Computed values

According to r²SCAN+rVV10 with HSE06 band edges, a bilayer with tin diselenide on top of hafnium nitride bromide has a conduction-band edge of SnSe₂ above that of HfNBr of -1.04 eV. At the r²SCAN+rVV10 with HSE06 band edges level, a bilayer with platinum diselenide on top of W₀.₂₅Mo₀.₇₅Se₂ shows a conduction-band edge of PtSe2 above that of W0.25Mo0.75Se2 of -0.326 eV. At the r²SCAN+rVV10 with HSE06 band edges level, WSe2 on MgPSe3 shows a conduction-band edge of WSe₂ above that of MgPSe₃ of 0.0510 eV. According to r²SCAN+rVV10 with HSE06 band edges, a bilayer with molybdenum ditelluride on top of HfSeS has a conduction-band edge of MoTe₂ above that of HfSeS of 0.936 eV. At the r²SCAN+rVV10 with HSE06 band edges level, a bilayer with germanium monosulfide on top of Bi₂Te₂Se shows a conduction-band edge of GeS above that of Bi₂Te₂Se of 1.85 eV. According to r²SCAN+rVV10 with HSE06 band edges, SnO on phosphorene has a conduction-band edge of SnO above that of phosphorene of 1.60 eV.